Simulation summary

According to DFT (r2SCAN), Al3Pt2Y [P6/mmm, #191] has a cell volume V (Z = 1) of 104.6 Å³.

According to SevenNet-0+D3(BJ) (machine-learned potential), Ga2CaO4 [P2_1, #4] has a cell volume V (Z = 4) of 381.2 Å³ and a volume per atom of 13.61 Å³.

According to rVV10, GaAgSSe [C2/m, #12] has a cell volume V (Z = 4) of 386.5 Å³.

According to DFT (PBEsol), CdZnSeTe [P3m1, #156] has a cell volume V of 112.3 Å³, a number of formula units Z of 1 and a volume per atom of 28.08 Å³.

At the DFT (r2SCAN) level, YGa3 [Pm-3m] shows a cell volume V (Z = 1) of 76.64 Å³.

At the DFT (r2SCAN) level, ZnPd2Y8 [C2/m, #12] shows a cell volume V (Z = 2) of 594.7 Å³.

At the DFT (r2SCAN) level, HfZr2Pt2NiAl3 [Ima2] shows a cell volume V of 612.3 Å³ and a number of formula units Z of 4.

At the DFT (r2SCAN) level, TaCoPtAl5 [Pmm2] shows a cell volume V of 115.3 Å³ and a number of formula units Z of 1.

At the AM05 level, NiSbTe [Pmn2_1, #31] shows a cell volume V of 127.7 Å³ and a number of atoms in the cell of 6.

At the r²SCAN+D3(BJ) level, W3TaSe8 [Pmm2, #25] shows a cell volume V of 250.4 Å³ and a number of formula units Z of 1.

At the DFT-LDA level, Te4Sb3AsCl4 [Cm] shows a cell volume V of 689.5 Å³ and a number of formula units Z of 2.

According to HSEsol, Ag2YMg [P4/mmm, #123] has a cell volume V (Z = 1) of 83.14 Å³.

According to DFT (PBE), HfSn2GeAs4 [Cm, #8] has a cell volume V (16 atoms) of 480.6 Å³ and a volume per atom of 30.04 Å³.

According to DFT (r2SCAN), ZrErN2 [R-3m, #166] has a cell volume V (hexagonal axes) of 154.2 Å³ and a number of atoms in the cell of 12.

According to r²SCAN+rVV10, spinel CdY2S4 has a cell volume V (56 atoms) of 1407 Å³ and a volume per atom of 25.13 Å³.

At the r²SCAN+rVV10 level, In3S4 [Fd-3m, #227] shows a cell volume V (56 atoms) of 1331 Å³.

According to r²SCAN+rVV10, Au2SrGe2 [I4/mmm, #139] has a cell volume V of 210.9 Å³ and a number of formula units Z of 2.

At the DFT (PBEsol) level, In2AuAgS4 [P222_1, #17] shows a cell volume V (16 atoms) of 379.3 Å³.

At the DFT (PBE) level, Sc5Be3B12 [P-6m2] shows a cell volume V of 186.8 Å³, a number of atoms in the cell of 20 and a volume per atom of 9.340 Å³.

According to revPBE, IrHo [Pm-3m, #221] has a cell volume V of 40.32 Å³, a number of atoms in the cell of 2 and a volume per atom of 20.16 Å³.

At the hybrid DFT (HSE06) level, L10 PtZn [P4/mmm, #123] shows a cell volume V (2 atoms) of 28.57 Å³.

At the hybrid DFT (HSE06) level, YBaTe2H [P4/mmm, #123] shows a cell volume V (5 atoms) of 155.4 Å³.

According to vdW-DF2, Rh2Ir [P-3m1, #164] has a cell volume V of 46.51 Å³, a number of atoms in the cell of 3 and a volume per atom of 15.50 Å³.

According to r²SCAN+U+rVV10, C2H9N2O5PTi [P2_1/c, #14] has a cell volume V of 648.0 Å³ and a number of formula units Z of 4.

According to r²SCAN+rVV10, Ge2Si5C5 [P3m1, #156] has a cell volume V (Z = 1) of 149.7 Å³.

According to PET-OMAD-S (machine-learned potential), Y3ScIn2N6 [Pmmm] has a cell volume V (Z = 1) of 159.6 Å³.

At the r²SCAN+U level, TiFeCsO4 [Pna2_1, #33] shows a cell volume V (Z = 4) of 536.8 Å³.

At the hybrid DFT (HSE06) level, Ga3AsBi2 [P3m1, #156] shows a cell volume V of 173.4 Å³ and a number of atoms in the cell of 6.

According to DFT-LDA, CoRuLaAs2 [I-4m2, #119] has a cell volume V (10 atoms) of 174.8 Å³.

At the PET-OMAD-S (machine-learned potential) level, WHf3C4 [P4/mmm, #123] shows a cell volume V of 93.17 Å³, a number of formula units Z of 1 and a volume per atom of 11.65 Å³.

At the hybrid DFT (HSE06) level, C14 ZrAl2 [P63/mmc] shows a cell volume V of 210.5 Å³ and a number of atoms in the cell of 12.

At the DFT (PBEsol) level, Y2AlInN4 [Pmm2] shows a cell volume V (8 atoms) of 99.85 Å³ and a volume per atom of 12.48 Å³.